Calculated properties

According to r2SCAN+rVV10, Bi2CrS4Cl (C2/m, #12) has a conduction-band effective mass of 0.98 m_0.
According to r²SCAN, ordered Al0.75In0.25N (Pmmm, #47) has a theoretical electronic band gap of 3.30 eV.
At the PBEsol level, ordered Mg0.5Zn0.5O (P3m1, #156) shows a polycrystalline shear modulus in the Voigt-Reuss-Hill approximation of 43.33 GPa, a modulus of elasticity (Hill average) of 117.3 GPa, a C11 of 200.4 GPa, a C12 of 113.7 GPa and a C13 of 99.58 GPa.
At the r²SCAN level, TiRhAl2 (P3m1, #156) shows a mean ρ_0 × λ over crystal directions of 10.04 10⁻¹⁶ Ω m², a ρλ perpendicular to the c-axis of 8.862 10⁻¹⁶ Ω m², a ρ_0 × λ (∥ c) of 13.65 10⁻¹⁶ Ω m², a Poisson's ratio ν_H in the Hill approximation of 0.292, an isotropic aggregate V_P of 6.138 km/s and a transverse elastic wave velocity in the polycrystal of 3.325 km/s.
According to r²SCAN, α-molybdenum disilicide (I4/mmm, #139) has an α_sol (flat surface) of 56 %, a plasmonic quality factor −ε_1/ε_2 at 633 nm of 0.00, a R at 633 nm of 44 %, a reflectance difference between polarizations at 633 nm of 9 points and a plasma frequency anisotropy ω_p,mid/ω_p,max along the principal axes of 0.82.
At the r2SCAN+rVV10 level, In3SnBr5 (P21/m, #11) shows a mean atomic volume of 32.1 Å³/atom.
At the RPBE against the same structure level, WTcIr2 (Pmm2, #25) (compare: structure) shows a relative energy ΔE_RPBE with respect to the trial's reported lower-energy structure of 23 meV atom⁻¹.
At the PBEsol level, tetragonal PTO (P4mm, #99) (under an applied pressure of 12 GPa) shows a frequency of the lowest Γ-point optical mode (negative values denote imaginary frequencies) of 33.99 cm-1.
At the r2SCAN+U level, TlCrF3 (I4/mcm, #140) shows a ΔE_f of -2.42 eV atom⁻¹.
According to PBEsol, B32 LiZn has a bulk modulus B of 49 GPa.
At the r2SCAN+rVV10 level, YAg2 (I4/mmm, #139) shows a mass density of 8.08 g cm⁻³, an energy relative to competing phases of -41 meV atom⁻¹, an E_coh per atom of 3.87 eV atom⁻¹ and an electronic DOS g(E_F) of 0.38 per eV per atom.
According to r2SCAN, of the electrons alone, at long wavelengths, SmVO4 (I41/a) has a real part of the refractive index of 2.135 and a Δn of 0.087.